First-principles data

formula, symmetry, functional, formation enthalpy [eV per atom]
CuMg8Hg6MoTe16, Cm, r2SCAN+rVV10, -0.51
Na2Bi8Se13, C2/m, r2SCAN+rVV10, -0.57